First-principles data

Formula; Space group; Theory; Density of states within about 0.2 eV of the Fermi energy [states/eV per atom]; Near-E_F spin polarization [%]; Largest on-site spin moment [μ_B]
FeNi5Au2N2; I4/mmm; DFT (PBEsol); 0.831; -31.47; 2.563